Computed values

Formula & Space group & Functional & Result \\
\hline
Ag1 Bi1 O2 & R-3m & BLYP & cell volume (hexagonal axes) 201.6 Å³; number of atoms in the cell 12 \\
Hf1 Ti1 V10 & C2/m & r2SCAN & cell volume (24 atoms) 343.4 Å³; volume per atom 14.31 Å³ \\
In2TiBr6 & Fm-3m & r2SCAN+rVV10 & cell volume 1063 Å³; number of formula units Z 4 \\
ε-Ti$_{2}$N & - & SevenNet-0 (machine-learned potential) & cell volume (6 atoms) 74.27 Å³; volume per atom 12.38 Å³ \\
La5 Te1 & P4/mmm & PET-OMat-S (machine-learned potential) & cell volume 214.0 Å³; number of atoms in the cell 6 \\
As2 Ga2 In2 P1 Sb1 & Pm & PET-MAD-S 1.6 (machine-learned potential) & cell volume 209.9 Å³; number of formula units Z 1; volume per atom 26.24 Å³ \\
CaAgI & P-3m1 & r2SCAN+rVV10 & cell volume 194.4 Å³; number of formula units Z 2; volume per atom 32.40 Å³ \\
Rh3 W1 & P6$_{3}$/mmc & r2SCAN+rVV10 & cell volume (Z = 2) 111.4 Å³ \\
Ba6 Br2 I1 Sb3 & C2/m & r2SCAN+rVV10 & cell volume (Z = 2) 1029 Å³; volume per atom 42.88 Å³ \\
Ge2 O6 Pb1 Sr1 & Fm-3m & HSE06 & cell volume (40 atoms) 445.1 Å³ \\
Ba1 O8 Sr1 W2 & I-4 & GAM & cell volume 395.7 Å³; number of formula units Z 2 \\
Ag6 Ca5 Sr1 & P2/m & r2SCAN & cell volume 309.4 Å³; number of formula units Z 1 \\
orthorhombic BaF2 & Pnma & PBE & cell volume 218.2 Å³; number of atoms in the cell 12 \\
MnIr2Al4 & I41/amd & r2SCAN & cell volume 417.5 Å³; number of formula units Z 4; volume per atom 14.91 Å³ \\
Li1 Pt4 Sc5 & P4/mmm & r2SCAN & cell volume (Z = 1) 183.0 Å³ \\
Au1 Rh1 S2 & R-3m & r2SCAN & cell volume (hexagonal axes) 227.6 Å³; number of atoms in the cell 12 \\
SnGeO4 & I41md & optB88-vdW & cell volume 275.5 Å³; number of formula units Z 4; volume per atom 11.48 Å³ \\
Al1 Cd1 Ga1 S1 Se3 & P1 & r2SCAN & cell volume (Z = 1) 177.1 Å³; volume per atom 25.30 Å³ \\
Gd1 Ge4 Rh4 Sn2 & I-42m & PBE+U & cell volume 422.2 Å³; number of atoms in the cell 22 \\
Ti2 W3 & R-3m & LDA & cell volume (hexagonal axes) 229.4 Å³; number of formula units Z 3 \\
Al6 Ga2 Ru1 & P-62m & AM05 & cell volume 141.5 Å³; number of atoms in the cell 9 \\
Be3 La2 P4 & P-6m2 & PBE & cell volume (9 atoms) 201.5 Å³ \\
Al1 Co4 Ga5 Ir2 & I4/mmm & r2SCAN+rVV10 & cell volume (24 atoms) 294.0 Å³; volume per atom 12.25 Å³ \\
Ag1 Al1 Mo2 Ru4 & R-3m & PET-OMat-S (machine-learned potential) & cell volume (hexagonal axes, Z = 3) 352.1 Å³; volume per atom 14.67 Å³ \\
Ge1 Hg1 K2 Se4 & I-42m & PBEsol & cell volume 431.4 Å³; number of formula units Z 2; volume per atom 26.96 Å³ \\
Rb1 Sc1 Te2 & R-3m & r2SCAN+rVV10 & cell volume (hexagonal axes) 403.3 Å³; number of formula units Z 3 \\
Ge1 Sc2 Se6 Si1 & R3 & optPBE-vdW & cell volume (hexagonal axes) 773.7 Å³; number of formula units Z 3; volume per atom 25.79 Å³ \\
Mg3Al2N4 & C2/c & SevenNet-0 (machine-learned potential) & cell volume 398.7 Å³; number of atoms in the cell 36; volume per atom 11.07 Å³ \\
C13H9I4N & P-1 & r2SCAN+rVV10 & cell volume (54 atoms) 786.2 Å³; volume per atom 14.56 Å³ \\
NaLiB2C2 & P-6m2 & CHGNet 0.3.0 (machine-learned potential) & cell volume 208.9 Å³; number of formula units Z 4 \\
In3 Pd4 Sc1 & Im-3m & r2SCAN & cell volume (Z = 2) 280.3 Å³ \\
Ba4AsP & P4/mmm & r2SCAN+SOC & cell volume 234.0 Å³; number of formula units Z 1; volume per atom 39.00 Å³ \\